DFT results

formula	symmetry	method	result
Ca₈Tl₂O₉	R3̄m	r²SCAN	unit cell volume (hexagonal axes) 870.4 Å³; number of formula units Z 3; volume per atom 15.27 Å³
NbMn	Pm-3m	r²SCAN	cell volume V 28.40 Å³; number of formula units Z 1; volume per atom 14.20 Å³
RhIrHfMg	F4̄3m	SevenNet-l3i5 (machine-learned potential)	volume of the conventional unit cell (Z = 4) 260.1 Å³
Mg₁₀ZrHf	C2/m	r²SCAN	volume of the unit cell 529.1 Å³; number of formula units Z 2
CaCsRbH₄	I4mm	OFR2	volume of the unit cell 300.7 Å³; number of atoms in the cell 14; volume per atom 21.48 Å³
NbTeSe₄	Cmc2₁	optB86b-vdW	volume of the unit cell 625.2 Å³; number of formula units Z 4
Al₂InAs₂P	P3m1	GFN1-xTB (tight binding)	unit cell volume 276.2 Å³; number of atoms in the cell 12
Hf5C4N	C2/m	r²SCAN	volume of the conventional unit cell (Z = 2) 246.4 Å³; volume per atom 12.32 Å³
fcc Hf	-	PET-OMAD-S (machine-learned potential)	cell volume (4 atoms) 86.55 Å³
Hg₃Mg₃Se₅Te	P3m1	GGA-PBEsol	conventional cell volume (12 atoms) 342.0 Å³
BaSi	Pnma	GGA-PBE	unit cell volume (Z = 4) 249.8 Å³
LaTaO4	Cmc21	HSE	unit-cell volume (24 atoms) 328.6 Å³
Al₂ZnAuY	I4mm	HSE12s	volume of the unit cell (10 atoms) 191.9 Å³; volume per atom 19.19 Å³
Ga₂NP	R3m	PET-OMat-S (machine-learned potential)	unit-cell volume (hexagonal axes) 193.6 Å³; number of formula units Z 3
Mg3Cd3S4Se2	P3m1	GGA-PBEsol	cell volume V 297.7 Å³; number of formula units Z 1
GaAl3P2As2	Pmm2	SevenNet-l3i5 (machine-learned potential)	cell volume V (8 atoms) 176.4 Å³